PBEsol predicts that Sn4Ru6GdLa (space group P6/mmm) has a volume of the conventional unit cell (Z = 1) of 232.3 Å³.
PET-MAD-S 1.6 (machine-learned potential) predicts that HfTi3N4 (space group P-6m2) has a volume of the conventional unit cell of 80.07 Å³ and a number of formula units Z of 1.
r2SCAN gives Pt3Si (space group I4/mcm) a volume of the conventional unit cell (Z = 4) of 235.7 Å³ and a volume per atom of 14.73 Å³.
HSE06 gives SnCdLi2 (space group F-43m) a volume of the conventional unit cell (16 atoms) of 308.9 Å³.
PBE gives LaLi3Sb2 (space group P-3m1) a volume of the conventional unit cell of 139.0 Å³ and a number of formula units Z of 1.
r²SCAN+rVV10 gives CdCa2BaCl8 (space group P2/m) a volume of the conventional unit cell of 344.4 Å³, a number of atoms in the cell of 12 and a volume per atom of 28.70 Å³.
r2SCAN gives Rh2Ca5 (space group C2/c) a volume of the conventional unit cell of 785.4 Å³ and a number of formula units Z of 4.
r2SCAN gives NiCaAs (space group P-6m2) a volume of the conventional unit cell (Z = 1) of 57.93 Å³.
PET-OMat-S (machine-learned potential) gives HfSrSb2S2 (space group P4mm) a volume of the conventional unit cell (Z = 1) of 148.4 Å³.
r2SCAN gives Y12Pt6In (space group Im-3) a volume of the conventional unit cell of 997.1 Å³ and a number of formula units Z of 2.
GFN1-xTB (tight binding) gives SiGe (space group R3m) a volume of the conventional unit cell (hexagonal axes) of 554.3 Å³, a number of formula units Z of 12 and a volume per atom of 23.09 Å³.
MACE-MPA-0 (machine-learned potential) gives Cs2LiInBr6 (space group P4/mmm) a volume of the conventional unit cell of 377.5 Å³ and a number of formula units Z of 1.
r2SCAN predicts that Pt2Ca2Na (space group Immm) has a volume of the conventional unit cell (10 atoms) of 227.7 Å³.
r²SCAN+rVV10 predicts that BaGa2I6 (space group R3) has a volume of the conventional unit cell (hexagonal axes, Z = 3) of 1172 Å³ and a volume per atom of 43.39 Å³.
HSE06 gives SnIn4GeS2 (space group I-4) a volume of the conventional unit cell of 471.2 Å³ and a number of formula units Z of 2.
BEEF-vdW predicts that Hf2N2O (space group C2/m) has a volume of the conventional unit cell of 273.0 Å³ and a number of formula units Z of 4.